DFT results

monoclinic CsO6UV (space group P21/c, No. 14)
functional: r²SCAN
total magnetic moment per formula unit: 0.00 μB

triclinic Cr2Lu5O12Y (space group P1, No. 1)
functional: PBEsol
total magnetic moment per formula unit: 0.00 μB